Calculated properties

tetragonal MnPd$_2$PtNi$_4$ (space group P4/mmm) by r2SCAN => cell volume V (8 atoms) 102.5 Å³, volume per atom 12.82 Å³
orthorhombic HfAl$_2$ (space group Cmmm) by r2SCAN => cell volume V (Z = 4) 209.5 Å³
rhombohedral Ge$_2$SeCl$_2$ (space group R3m) by r2SCAN+D4 => cell volume V (hexagonal axes) 397.8 Å³, number of atoms in the cell 15, volume per atom 26.52 Å³
monoclinic CsRb$_2$NpCl$_8$ (space group P2/m) by r2SCAN+rVV10 => cell volume V (12 atoms) 425.8 Å³
triclinic MnVSn$_2$Se$_8$ (space group P$\bar{1}$) by rVV10 (remark: not the ground state; doubtful: it relaxed to a cell whose proportions differ from the given one's by over 8%) => cell volume V 288.3 Å³, number of formula units Z 1, volume per atom 24.02 Å³
monoclinic NiIr$_2$O$_5$ (space group C2/m) by r2SCAN+U => cell volume V 184.8 Å³, number of formula units Z 2
tetragonal VReAs (space group P4/nmm) by r2SCAN => cell volume V (6 atoms) 93.31 Å³
AgAlSO5 (space group C2/c) by PBEsol => cell volume V (Z = 4) 355.3 Å³, volume per atom 11.10 Å³
ilmenite-type zinc metatitanate by SOGGA => cell volume V (hexagonal axes) 306.1 Å³, number of formula units Z 6
orthorhombic C$_2$N$_2$S (space group Pbca) by rVV10 => cell volume V (40 atoms) 675.0 Å³
trigonal InAlN$_2$ (space group P3m1) by LDA => cell volume V 100.6 Å³, number of formula units Z 2, volume per atom 12.58 Å³
monoclinic CaMn$_4$O$_6$ (space group P2$_1$) by r2SCAN+U => cell volume V (Z = 2) 246.0 Å³, volume per atom 11.18 Å³
trigonal HfPtSe$_2$Te$_2$ (space group P$\bar{3}$m1) by r2SCAN+rVV10 => cell volume V 153.2 Å³, number of atoms in the cell 6
monoclinic YIn$_3$O$_6$ (space group P2$_1$/m) by r2SCAN => cell volume V 247.8 Å³, number of formula units Z 2
ilmenite-type lithium niobate (space group R$\bar{3}$) by revTPSS => cell volume V (hexagonal axes) 341.3 Å³, number of atoms in the cell 30
hexagonal GdZnAl (space group P6$_3$/mmc) by r2SCAN => cell volume V (Z = 2) 126.1 Å³